{"formula": "NaAgTe", "sg": "P6_3mc", "xc": "r2SCAN+rVV10", "E_f [eV/atom]": -0.62}
{"formula": "MgZnO2", "sg": "I4_1/amd", "xc": "DFT (PBEsol)", "E_f [eV/atom]": -2.08}
{"formula": "CsK2Au3Bi2", "sg": "R-3m", "xc": "r2SCAN+rVV10", "E_f [eV/atom]": -0.44}
{"formula": "TaSi2P4", "sg": "R3m", "xc": "DFT (r2SCAN)", "E_f [eV/atom]": -0.37}